Calculated properties

formula	symmetry	system	functional	Sommerfeld parameter γ [mJ/(mol K²)]
hexagonal BaTiAs2	P6_3/mmc, hexagonal	-	PBEsol+DMFT	2.288
tetragonal Fe2RuAl3	P4/mmm, tetragonal	-	PBEsol+DMFT	30.684
hexagonal Sc3FeGa3Sn2	P-62m, hexagonal	(10-10) face, 6.0 Å film	PBEsol+DMFT	13.068
monoclinic Ni3Sb4	C2/m, monoclinic	at 5 GPa	PBEsol+DMFT	8.295